Within r2SCAN meta-GGA, bixbyite La2O3 is found to have a field gradient Vzz (O) of -0.95 ×10²¹ V/m², a field gradient's asymmetry (O) of 0.85, a quadrupole coupling size (O) of 0.590 MHz and a highest NQR line (O) of 0.160 MHz. Mg16MnAl12 (R3m) was studied in r2SCAN meta-GGA, where its field gradient Vzz (Mn) equals 2.18 ×10²¹ V/m², its field gradient's asymmetry (Mn) equals 0.00, its quadrupole coupling size (Mn) equals 17.4 MHz and its highest NQR line (Mn) equals 5.22 MHz. AgNbWO6 (P-31c, #163) was studied in r2SCAN meta-GGA, where its field gradient Vzz (Ag) equals 1.05 ×10²¹ V/m², its field gradient's asymmetry (Ag) equals 0.00, its field gradient Vzz (Nb) equals 1.37 ×10²¹ V/m², its field gradient's asymmetry (Nb) equals 0.00, its quadrupole coupling size (Nb) equals 10.6 MHz and its highest NQR line (Nb) equals 1.76 MHz. Within r2SCAN meta-GGA, Sc3SnS6 (R-3) is found to have a field gradient Vzz (Sc) of 2.26 ×10²¹ V/m², a field gradient's asymmetry (Sc) of 0.52, a quadrupole coupling size (Sc) of 12.0 MHz and a highest NQR line (Sc) of 2.50 MHz. Within r2SCAN meta-GGA, Sc12AgAl3 (P4/mmm, #123) is found to have a field gradient Vzz (Ag) of -1.57 ×10²¹ V/m² and a field gradient's asymmetry (Ag) of 0.00. C2H8Co2O8P2 (P2_1/c, #14) was studied in r2SCAN+rVV10, where its field gradient Vzz (Co) equals 10.7 ×10²¹ V/m², its field gradient's asymmetry (Co) equals 0.37, its quadrupole coupling size (Co) equals 109 MHz, its highest NQR line (Co) equals 23.0 MHz, its field gradient Vzz (C) equals 0.89 ×10²¹ V/m² and its field gradient's asymmetry (C) equals 0.34. Within r2SCAN meta-GGA, Ba2GdTaO6 (C2/m, #12) is found to have a field gradient Vzz (Ba) of -3.22 ×10²¹ V/m², a field gradient's asymmetry (Ba) of 0.60, a quadrupole coupling size (Ba) of 18.4 MHz, a highest NQR line (Ba) of 9.71 MHz, a field gradient Vzz (Gd) of -1.89 ×10²¹ V/m² and a field gradient's asymmetry (Gd) of 0.94. Within r2SCAN+rVV10, Cs2SrMgI6 (Fm-3m, #225) is found to have a field gradient Vzz (Cs) of 0.00 ×10²¹ V/m², a field gradient Vzz (Sr) of 0.00 ×10²¹ V/m², a field gradient Vzz (Mg) of 0.00 ×10²¹ V/m², a field gradient Vzz (I) of 18.6 ×10²¹ V/m², a field gradient's asymmetry (I) of 0.00 and a quadrupole coupling size (I) of 309 MHz. Within r2SCAN meta-GGA, MgPdPt4 (P2_1/m, #11) is found to have a field gradient Vzz (Mg) of -0.38 ×10²¹ V/m², a field gradient's asymmetry (Mg) of 0.63, a quadrupole coupling size (Mg) of 1.82 MHz, a highest NQR line (Mg) of 0.512 MHz, a field gradient Vzz (Pd) of 3.87 ×10²¹ V/m² and a field gradient's asymmetry (Pd) of 0.93. Within r2SCAN meta-GGA, Ba4InTaO8 (Cmmm, #65) is found to have a field gradient Vzz (In) of -10.8 ×10²¹ V/m², a field gradient's asymmetry (In) of 0.05, a quadrupole coupling size (In) of 201 MHz, a highest NQR line (In) of 33.5 MHz, a field gradient Vzz (Ta) of 3.48 ×10²¹ V/m² and a field gradient's asymmetry (Ta) of 0.56. Within r2SCAN+U, NaCa2PuO6 (P2_1/c, #14) is found to have a field gradient Vzz (Na) of -0.91 ×10²¹ V/m², a field gradient's asymmetry (Na) of 0.87, a quadrupole coupling size (Na) of 2.30 MHz, a highest NQR line (Na) of 1.29 MHz, a field gradient Vzz (Ca) of 3.11 ×10²¹ V/m² and a field gradient's asymmetry (Ca) of 0.72. Within r2SCAN+rVV10, CsRbCdCl4 (I4mm, #107) is found to have a field gradient Vzz (Cs) of -2.23 ×10²¹ V/m², a field gradient's asymmetry (Cs) of 0.00, a quadrupole coupling size (Cs) of 0.185 MHz, a highest NQR line (Cs) of 0.040 MHz, a field gradient Vzz (Rb) of -0.76 ×10²¹ V/m² and a field gradient's asymmetry (Rb) of 0.00.